Y6P2SbAs3 [Cm] by PET-OMAD-S (machine-learned potential) => cell volume V 573.6 Å³, number of atoms in the cell 24
Na6Si3OS8 [P21/c] by PBE => cell volume V 1645 Å³, number of atoms in the cell 72
CuPt-ordered Ga2AsSb [R3m, rhombohedral] by PBEsol => cell volume V (hexagonal axes) 309.4 Å³, number of formula units Z 3, volume per atom 25.79 Å³
hexagonal NaBaBi [P-62m, hexagonal] by HSE06 => cell volume V (Z = 3) 333.9 Å³
tetragonal BaSrH2I2 [P4mm, tetragonal] by r2SCAN => cell volume V 166.6 Å³, number of formula units Z 1
orthorhombic MgZnGeO4 [Cmc2_1, orthorhombic] by r2SCAN => cell volume V (28 atoms) 266.5 Å³, volume per atom 9.518 Å³
orthorhombic NbMo2Al6 [C222, orthorhombic] by r2SCAN => cell volume V 282.1 Å³, number of atoms in the cell 18, volume per atom 15.67 Å³
PdCu3 [P63/mmc] by MACE-MPA-0 (machine-learned potential) => cell volume V 103.2 Å³, number of formula units Z 2
trigonal SiC [P3m1, trigonal] by Vashishta (force field) => cell volume V 102.9 Å³, number of atoms in the cell 10, volume per atom 10.29 Å³
monoclinic BNH [Cm, monoclinic] by r2SCAN+D4 => cell volume V 107.9 Å³, number of formula units Z 4, volume per atom 8.990 Å³
SrGeCl6 [Fm-3m] by PBEsol+D3(BJ)-ATM => cell volume V (32 atoms) 1060 Å³, volume per atom 33.12 Å³
rhombohedral RuCoSi4 [R-3m, rhombohedral] by vdW-DF-cx => cell volume V (hexagonal axes) 250.2 Å³, number of atoms in the cell 18, volume per atom 13.90 Å³
hexagonal Zr5SiSb3 [P6_3/mcm, hexagonal] by r2SCAN => cell volume V 377.5 Å³, number of atoms in the cell 18, volume per atom 20.97 Å³
Sc8As3Se4 [C2/m] by r2SCAN => cell volume V 635.4 Å³, number of atoms in the cell 30
orthorhombic YCrS3 [Pnma, orthorhombic] by r2SCAN => cell volume V 381.4 Å³, number of formula units Z 4
tetragonal KGaTe2 [I4/mcm, tetragonal] by r2SCAN+rVV10 => cell volume V (Z = 4) 503.8 Å³, volume per atom 31.49 Å³
hexagonal W3S2Te4 [P-6m2, hexagonal] by r2SCAN+rVV10 => cell volume V 213.1 Å³, number of atoms in the cell 9
ZnBiO2I [I4mm] by MACE-MPA-0 (machine-learned potential) => cell volume V (Z = 2) 217.3 Å³
monoclinic In2BNP2 [Cm, monoclinic] by SCAN+rVV10 => cell volume V 202.4 Å³, number of formula units Z 2
GaO [Pnnm] by r2SCAN => cell volume V 118.5 Å³, number of formula units Z 4
triclinic ZrW3O8 [P1, triclinic] by PBEsol => cell volume V 125.9 Å³, number of formula units Z 1
orthorhombic SrTa2O6 [Pnma, orthorhombic] by PBEsol => cell volume V (36 atoms) 470.5 Å³, volume per atom 13.07 Å³
hexagonal Ti2Al3C4 [P6_3/mmc, hexagonal] by r2SCAN => cell volume V (18 atoms) 193.4 Å³
tetragonal In2AlN3 [I-4m2, tetragonal] by revTPSS => cell volume V (Z = 2) 166.3 Å³, volume per atom 13.86 Å³
ZrSnTe4 [P2/m] by LDA => cell volume V 178.3 Å³, number of formula units Z 1, volume per atom 29.71 Å³
monoclinic Ca3Ni2Ga3 [C2/m, monoclinic] by PBEsol => cell volume V (16 atoms) 326.0 Å³
monoclinic InNbO4 by r2SCAN => cell volume V (Z = 2) 145.5 Å³, volume per atom 12.13 Å³
GaAlAs2 [P3m1] by PET-OMat-S (machine-learned potential) => cell volume V (12 atoms) 284.1 Å³
cubic MgYPdGa [F-43m, cubic] by BEEF-vdW => cell volume V (Z = 4) 321.8 Å³
tetragonal BaBeSi [P4/nmm, tetragonal] by rev-vdW-DF2 => cell volume V (Z = 2) 136.1 Å³
rhombohedral GaAlP2 [R3m, rhombohedral] by r2SCAN => cell volume V (hexagonal axes, 12 atoms) 244.4 Å³
InBNP [Cm] by PBEsol => cell volume V (Z = 4) 249.8 Å³, volume per atom 15.61 Å³